DFT-r2SCAN predicts that Ga₄Yb (C2/m) has a rms displacement along one axis at 0 K (Yb) of 0.043 Å and a rms displacement along one axis at 0 K (Ga) of 0.047 Å. DFT-r2SCAN predicts that Ti₄Cu₃LaO₁₂ (Im3̄) has a shear modulus of 114 GPa and a Young's modulus of 293 GPa. r2SCAN+rVV10 gives a neutral K vacancy in KP (P212121) (site 4a at 0.17 0.34 0.78, K-rich) a formation energy of 1.59 eV. DFT-r2SCAN gives GaY₅S₄ (I4/m) a volume of 22.1 Å³/atom. MS0 predicts that Zn₄Cd₄Se₇Te (Pmm2) (remark: doubtful: it includes the strain energy of another functional's geometry) has a formation energy of -0.60 eV/atom. DFT-r2SCAN predicts that the (110) surface of ZrFe4P2 (P42/mnm) (ending in Zr2P2 over 2 Fe) has a work function of 3.79 eV. r2SCAN+rVV10 predicts that the TaNi₂ (110) [I4/mmm]/Ag (111) [Fm3̄m] interface has a work of separation of 2.89 J/m², a shortest distance across of 2.58 Å and a contact potential of 0.40 eV. r2SCAN with HSE06 band edges predicts that Cl on O's site in CaCo2O4 (Pnma) (site 4c at 0.3 0.25 0.85) (remark: further charges may be stable) has an emission width at 300 K (hole capture at charge 0) of 0.33 eV. DFT-r2SCAN predicts that Ti5AuZn6 (Immm) has a calculated band gap with spin-orbit coupling of 0.00 eV. DFT-r2SCAN gives U2Rh3Si5 (Ibam) a net magnetic moment of 0.00 μB/atom. DFT-r2SCAN gives Ga₃Zr₁₀Sb₃ (P6̄2m) a shear modulus of 64.0 GPa, a Young's modulus of 162 GPa, a Poisson ratio of 0.27, a density of 7.21 g/cm³, a hydrostatic bulk modulus of 116 GPa and a universal anisotropy index of 0.17. r2SCAN+rVV10 with HSE06 band edges gives mercury-site lithium in CdHgMg₂Se₄ (I4̄2m) (remark: further charges may be stable) a zero phonon line (electron capture at charge 0) of 1.60 eV, a relaxation energy (electron capture at charge 0) of 0.64 eV, a mean phonon energy (electron capture at charge 0) of 23 meV, a lower bound on the Huang Rhys factor (electron capture at charge 0) of 27.4, a classical barrier to nonradiative capture (electron capture at charge 0) of 0.36 eV and an emission peak if radiative (electron capture at charge 0) of 0.97 eV. DFT-r2SCAN gives Ba4Sm4Zn3PtO15 (P63mc) a hole mass (in the ab plane) of 15 m_e and a hole mass (along c) of 8.7 m_e. DFT-r2SCAN predicts that AuAg₂Pd₆ (Fmmm) has a states at Fermi level with spin-orbit coupling of 0.93 per eV per atom. G0W0+BSE gives ZrAs₂O₆F₂ (P3̄m1) (+2.4% uniaxial strain along [0001], other dimensions held) a binding energy of the lowest direct exciton of 1.358 eV, an energy of the lowest bright exciton of 6.550 eV and a refractive index at 589 nm with excitons of 1.683. r2SCAN+SOC predicts that valence-band holes in AlBiO₃ (Pmc2₁) has a highest power factor over relaxation time (300 K) of 9.0 ×10¹⁰ W/(m K² s), a highest power factor over relaxation time (600 K) of 26 ×10¹⁰ W/(m K² s) and a highest power factor over relaxation time (900 K) of 43 ×10¹⁰ W/(m K² s). DFT-PBEsol predicts that Hf2AlC MAX phase (P63/mmc) has a volume of 16.3 Å³/atom. r2SCAN+rVV10 with HSE06 band edges predicts that indium-site zinc in AlInMgTe₄ (I4̄) (in the growth that favours it most) (remark: further charges may be stable) has a formation energy with Fermi level at valence band top (charge 0) of 0.90 eV and a formation energy with Fermi level at valence band top (charge -1) of 1.47 eV. DFT-r2SCAN predicts that Ga₂AuPdBa (P4/nmm) has a colour CIELAB (L*) of 86, a colour CIELAB (a*) of -2, a colour CIELAB (b*) of 7 and a colour CIELAB (C*) of 7. r2SCAN+rVV10 gives a (102)-oriented surface of SbAsS₃ (Pnma) (terminated by a half layer of S over Sb, from the bulk band edges) a surface ionization energy of 5.56 eV. r2SCAN+rVV10 predicts that the YbIn (110) [Pm3̄m]/YbHg (110) [Pm3̄m] interface has a work of separation of 2.06 J/m², a shortest distance across of 3.16 Å and a contact potential of 0.179 eV. r2SCAN+rVV10 and r2SCAN predicts that InLaBa₂Se₅ (Cmc2₁) has a strongest infrared line of 141 cm-1, a strongest infrared line's intensity of 361 km/mol, a total infrared intensity of 1905 km/mol and a highest polar longitudinal frequency of 244 cm-1. r2SCAN+U shifted to the HSE06 gap gives Ra2CrUO6 (Fm-3m) an onset of direct absorption at 10 per μm of 4.57 eV, a direct absorption at 589 nm of 0.00 per μm and an efficiency of an ideal solar cell 0.5 μm thick by direct absorption of 0.0 %. r2SCAN+rVV10 with HSE06 band edges gives Ni (111)/Pb-ended PbTiO₃ (100) (tetragonal perovskite type) an electron barrier of 1.24 eV.